Simulation summary

Q: What does r2SCAN meta-GGA give for K$_4$Cu$_3$CdF$_{12}$ (Im$\bar{3}$m)?
A: The μ$_{0M}$ is 0.13 T and the Fermi-level spin polarization is -100 %.

Q: What does r2SCAN+rVV10 give for a-SiO$_2$-K$_2$O-P$_2$O$_5$ (16.7 mol% K$_2$O and 16.7 mol% P$_2$O$_5$, balance SiO$_2$) (remark: a learned potential made the glass)?
A: The harmonic vibrational heat capacity per unit mass at 500 K is 0.924 J/g·K and the harmonic vibrational heat capacity per unit mass at 600 K is 0.978 J/g·K.

Task: estimate the r2SCAN meta-GGA result for Y2MnIr4Ge3 (P-4m2).
Answer: electronic density of states at the Fermi level N(E$_F$) 0.48 per eV per atom

Q: What does r2SCAN meta-GGA give for BaRhIrGa$_2$ (P4/nmm)?
A: The real part of the dielectric function at 633 nm is -0.63 and the imaginary permittivity ε″ at 633 nm is 20.

Q: What does r2SCAN meta-GGA give for SrAu$_2$Ga$_2$Sn (P$\bar{3}$m1)?
A: The electron occupation of the 5s subshell per tin atom is 1.5, the occupied Sn 5s band centre relative to E$_F$ is -6.85 eV, the electron occupation of the 5p subshell per tin atom is 2.6 and the occupied Sn 5p band centre relative to E$_F$ is -3.60 eV.

Q: What does r2SCAN+U give for BaMn(CO$_3$)F$_2$ (P6$_3$/m)?
A: The distance to the convex hull is 7 meV/atom and the mass density is 4.67 g/cm³.

Task: estimate the r2SCAN+rVV10 result for Sb$_2$F$_{13}$ (P$\bar{1}$).
Answer: electron occupation of the 5s subshell per antimony atom 0.6, occupied Sb 5s band centre relative to E$_F$ -6.78 eV, electron occupation of the 5p subshell per antimony atom 0.8, occupied Sb 5p band centre relative to E$_F$ -3.49 eV, electron occupation of the 2p subshell per fluorine atom 5.4 and occupied F 2p band centre relative to E$_F$ -1.65 eV

Q: What does r2SCAN meta-GGA give for SrHo$_2$S$_4$ (Pnma) (at T = 300 K)?
A: The a-axis lattice thermal conductivity of a single 100 nm grain is 1.0 W m⁻¹ K⁻¹, the lattice contribution to the thermal conductivity along b within one grain of size 100 nm is 2.8 W m⁻¹ K⁻¹ and the κ$_L$ ∥ c (within one 100 nm grain) is 1.3 W m⁻¹ K⁻¹.

Task: estimate the r2SCAN meta-GGA result for RbOsF$_6$ (R$\bar{3}$m) (remark: has imaginary modes).
Answer: largest imaginary phonon frequency -41 1/cm and ω$_{max}$ 680 1/cm

Experimentally, USb (NaCl type, Fm-3m) has a band gap of 0 eV (metallic, no gap).
Q: What does r2SCAN+rVV10 give for CsCl-type uranium antimonide?
A: The calculated E$_g$ (with SOC) is 0.00 eV.

Task: estimate the r2SCAN+U, scaled to measurement result for Mg$_2$ZnO$_3$ (Cmc2$_1$).
Answer: E$_{em}$(Mn²⁺) from r²SCAN+U 2.42 eV

Task: estimate the r2SCAN meta-GGA result for Ca$_3$Ag$_4$Sn$_7$ (C2/m).
Answer: average Ca Bader charge 1.41 e, average Ag Bader charge -0.55 e and average Sn Bader charge -0.29 e

Task: estimate the r2SCAN+rVV10 result for Y$_4$As$_2$O (I4/mmm).
Answer: magnetic moment per atom 0.00 Bohr magnetons per atom

Task: estimate the r2SCAN with HSE06 band edges result for calcium on the barium site in ordered Ba0.5Ca0.5O (Pnma, No. 62).
Answer: ZPL position for electron capture by a center of charge +1 3.62 eV, reorganization energy for electron capture by the q = +1 defect 1.02 eV, average phonon energy for electron capture in charge state +1 46 meV, Huang–Rhys factor (lower bound) for electron capture in the +1 charge state 22.4, classical NMP barrier (e⁻ capture, initial charge state +1) 1.65 eV and luminescence band maximum for radiative capture of an electron by the defect with charge +1 2.60 eV

Q: What does r2SCAN shifted to the HSE06 gap give for Sr$_2$TmTaO$_6$ (P2$_1$/c) (remark: 4f levels left out)?
A: The lowest photon energy with direct absorption coefficient α$_{dir}$ ≥ 1 μm⁻¹ is 5.68 eV, the calculated E$_{onset}$ − E$_g$ is 0.16 eV, the lowest photon energy with direct absorption coefficient α$_{dir}$ ≥ 10 μm⁻¹ is 5.89 eV, the direct absorption coefficient at 589 nm is 0.00 per μm and the η$_{max}$ of an ideal 0.5 μm thick solar cell (direct transitions only) is 0.0 %.

Q: What does r2SCAN meta-GGA give for Sr$_3$Ni$_4$Sn$_4$ (I$\bar{4}$3m)?
A: The magnetic moment per atom is 0.18 Bohr magnetons per atom.

Q: What does r2SCAN meta-GGA give for a Mg$_{15}$PtO$_{16}$(101) slab (P4$_2$/mmc) (remark: perhaps lowered by a distortion)?
A: The γ$_{surf}$ is 0.18 J m⁻².

Q: What does GGA-PBEsol give for BaWSe3 (Pm-3m)?
A: The near-Fermi-level density of states (DOS, window half-width ≈ 0.2 eV) is 0.529 states/eV per atom, the G$_H$ is 29.30 GPa, the E$_{VRH}$ is 78.96 GPa, the C11 is 126.1 GPa, the C12 is 66.47 GPa and the C44 is 28.96 GPa.

Q: What does r2SCAN meta-GGA give for La$_2$MgAg$_4$Sn$_3$ (P$\bar{4}$m2)?
A: The interband ε$_2$ at 3 eV is 13 and the interband ε$_2$ at 5 eV is 7.0.

Q: What does r2SCAN meta-GGA give for rhombohedral nickel(II) sulfide?
A: The modulus of elasticity in shear is 65 GPa and the elastic modulus (E) is 150 GPa.

Task: estimate the SevenNet-0 (machine-learned potential) result for ScTiW4 (F-43m).
Answer: minimum optical phonon frequency ω$_{min}$ at the Γ point (imaginary modes negative) 68.59 1/cm

Q: What does r2SCAN meta-GGA give for MgZr$_3$N (Pm$\bar{3}$m) (remark: without LO-TO splitting)?
A: The maximum zone-center phonon frequency (no LO-TO splitting) is 517 1/cm.

Task: estimate the r2SCAN meta-GGA result for SrPtAuGa2 (P4/nmm).
Answer: elastic constant C$_{11}$ 129 GPa, elastic constant C$_{12}$ 56.4 GPa, elastic constant C$_{13}$ 88.3 GPa, elastic constant C$_{33}$ 121 GPa, elastic constant C$_{44}$ 29.5 GPa and elastic constant C$_{66}$ 10.4 GPa

Q: What does r2SCAN+SOC give for bismuth disulfide (C2/m) (remark: The undoped crystal's own electrons and holes change the coefficient by 10 μV/K or more up to 10¹⁸ per cm³ at 900 K, and the second set's often at heavier doping and lower temperature too. Those values hang on the gap, and on giving electrons and holes the same relaxation time. r2SCAN usually makes a gap too narrow. HSE06 gives these bands a gap of 1.23 eV)?
A: The undoped Seebeck coefficient at 600 K in the density-of-states scattering model is -403 uV/K and the undoped Seebeck coefficient at 900 K in the density-of-states scattering model is -210 uV/K.